monoclinic YScN2 [C2/m] (-4.5% strain applied along the [010] axis) was studied in DFT (r2SCAN), where its lattice constant a equals 5.824 Å, its unit-cell parameter b equals 9.568 Å, its unit cell dimension c equals 5.808 Å, its ρ equals 5.275 g cm⁻³, its mean NN distance equals 2.284 Å and its min. Y–1NN distance equals 2.307 Å.